Computed values

Formula; Symmetry; Method; Direct absorption onset at α = 1 μm⁻¹ [eV]; Computed absorption threshold measured from the band-gap energy [eV]; Direct absorption onset at α = 10 μm⁻¹ [eV]; Absorption coefficient at 589 nm from direct transitions [per μm]; Theoretical maximum power conversion efficiency of a 0.5 μm thick solar cell from direct absorption [%]
Zn3(PO4)2·H2O; P21/c; r²SCAN shifted to the HSE06 gap; 6.63; 1.07; 7.35; 0.00; 0.0
HO2Rh; Pmn21; r²SCAN shifted to the HSE06 gap; 3.20; 0.43; 3.30; 0.00; 2.3
K2SrTiO4; Pmn21; r²SCAN shifted to the HSE06 gap; 5.77; 0.89; 6.38; 0.00; 0.0
AgAlS2; R3m; r²SCAN shifted to the HSE06 gap; 2.86; 0.15; 3.69; 0.00; 5.7